## O6 Sr1 W2 in C2/m, no. 12
PET-MAD-S 1.6 (machine-learned potential) results
cell volume V (18 atoms): 251.6 Å³

## O6 V2 Zr1 in Cm, no. 8
r2SCAN+U results
cell volume V (18 atoms): 203.2 Å³

## Ta1 Ti1 in R-3m, no. 166
DFT (LDA) results
cell volume V (hexagonal axes, 6 atoms): 101.4 Å³
volume per atom: 16.90 Å³

## rock-salt TiN in Fm-3m
DFT-r2SCAN results
cell volume V: 76.19 Å³
number of atoms in the cell: 8

## Co2 Pd1 Pt1 Si4 in Pm, no. 6
DFT (LDA) results
cell volume V (Z = 1): 102.1 Å³
volume per atom: 12.76 Å³

## O6 Pb2 Sn1 Ti1 in P4mm, no. 99
DFT-PBE results
cell volume V (Z = 1): 137.6 Å³
volume per atom: 13.76 Å³

## As1 Nb1 P1 Ta1 in Imm2, no. 44
DFT-PBE results
cell volume V: 134.2 Å³
number of formula units Z: 2

## K4MgZnSn2 in C2/m
DFT-r2SCAN results
cell volume V: 592.8 Å³
number of formula units Z: 2
volume per atom: 37.05 Å³